Simulation summary

Within r²SCAN with hybrid band edges, amorphous Ba0.8Ti0.2O1.2 on 4H-SiC (remark: a learned potential made the glass) is found to have a ΔE_v (barrier for holes) of 1.143 eV.